formula  space group  method  remark  static dielectric constant ε0  measured
CdAl₂Te₄  Fd3̄m  DFT-PBE  doubtful  17.1  -
layered hexagonal AlN  P6₃/mmc  DFT-PBE  -  29.1  AlN (wurtzite, P63mc): static permittivity = 8.8